{"compound": "Ni3Cs2S4", "space_group": "Fmmm", "method": "r2SCAN+rVV10", "total spin moment [μB/formula unit]": 0.00}
{"compound": "NbCo2Fe3O8", "space_group": "C2", "method": "PBE+U", "total spin moment [μB/formula unit]": 0.00}
{"compound": "LiMnTiO4", "space_group": "C2/c", "method": "r2SCAN+U", "total spin moment [μB/formula unit]": 0.00}
{"compound": "Ni2MoTa3", "space_group": "Fmm2", "method": "r2SCAN", "total spin moment [μB/formula unit]": 0.00}
{"compound": "cesium hexafluorostannate(IV) (Cs2SnF6)", "space_group": "Fm-3m", "method": "r2SCAN", "total spin moment [μB/formula unit]": 0.00}
{"compound": "GaNi2Pd", "space_group": "P4/mmm", "method": "WC", "total spin moment [μB/formula unit]": 0.69}
{"compound": "HfNbO3N", "space_group": "P21", "method": "r2SCAN", "total spin moment [μB/formula unit]": 0.00}
{"compound": "SnAg2TeS2", "space_group": "Cmc2_1", "method": "HSE06+D3", "total spin moment [μB/formula unit]": 0.00}
{"compound": "CdLi2SiTe4", "space_group": "C2/m", "method": "HSE06+D3", "total spin moment [μB/formula unit]": 0.00}
{"compound": "CoBaS2", "space_group": "Cmcm", "method": "r2SCAN", "total spin moment [μB/formula unit]": 0.00}
{"compound": "Li4CrVO6", "space_group": "C2/c", "method": "r2SCAN", "remark": "another spin order may be lower", "total spin moment [μB/formula unit]": 3.0}
{"compound": "SnCdCu4", "space_group": "P6_3mc", "method": "r2SCAN", "total spin moment [μB/formula unit]": 0.00}
{"compound": "Zr12KTe16", "space_group": "P-1", "method": "r2SCAN", "total spin moment [μB/formula unit]": 0.00}
{"compound": "Ag5S3", "space_group": "Amm2", "method": "r2SCAN+rVV10", "total spin moment [μB/formula unit]": 0.00}
{"compound": "Co6TaMg", "space_group": "P4/mmm", "method": "HSE06", "remark": "another spin order may be lower", "total spin moment [μB/formula unit]": 7.47}
{"compound": "CaW2B6", "space_group": "Immm", "method": "r2SCAN", "total spin moment [μB/formula unit]": 0.00}
{"compound": "Cr3FeLi4O8", "space_group": "C2/m", "method": "r2SCAN+U", "total spin moment [μB/formula unit]": 2.00}
{"compound": "LiSiS", "space_group": "P-3m1", "method": "r2SCAN", "total spin moment [μB/formula unit]": 0.00}
{"compound": "W4NiS8", "space_group": "P6_3mc", "method": "r2SCANh", "total spin moment [μB/formula unit]": 0.00}
{"compound": "ZnNa2Br4", "space_group": "Pmn2_1", "method": "r2SCAN+rVV10", "total spin moment [μB/formula unit]": 0.00}
{"compound": "RhVTe2", "space_group": "P-3m1", "method": "r2SCAN+rVV10", "total spin moment [μB/formula unit]": 0.00}
{"compound": "Cu5Ni2", "space_group": "R-3m", "method": "PBEsol", "remark": "another spin order may be lower", "total spin moment [μB/formula unit]": 0.82}
{"compound": "Sn2Pr2O5S2", "space_group": "I4/mmm", "method": "HISS", "remark": "another spin order may be lower", "total spin moment [μB/formula unit]": 4.00}
{"compound": "americium(IV) oxide (AmO2)", "space_group": "Fm-3m", "method": "HSE12", "total spin moment [μB/formula unit]": 5.00}
{"compound": "Sn2Li5K", "space_group": "R-3m", "method": "r2SCAN", "total spin moment [μB/formula unit]": 0.00}
{"compound": "NbSrNa5P4", "space_group": "Cmc2_1", "method": "HSE06", "total spin moment [μB/formula unit]": 0.00}
{"compound": "TiYO3", "space_group": "R3c", "method": "r2SCAN", "total spin moment [μB/formula unit]": 1.0}
{"compound": "In3Hf2Mg3", "space_group": "Pmmm", "method": "r2SCAN", "total spin moment [μB/formula unit]": 0.00}
{"compound": "PtK2S", "space_group": "Cmcm", "method": "r2SCAN", "total spin moment [μB/formula unit]": 0.00}
{"compound": "Ni12PtFeMn2", "space_group": "Pmmm", "method": "PBEsol", "remark": "another spin order may be lower", "total spin moment [μB/formula unit]": 16.57}
{"compound": "tricobalt boride (Co3B)", "space_group": "Pnma", "method": "r2SCAN", "total spin moment [μB/formula unit]": 4.25}
{"compound": "Re2TiEr2Si3", "space_group": "Cmcm", "method": "PBEsol", "remark": "4f moments left out", "total spin moment [μB/formula unit]": 0.00}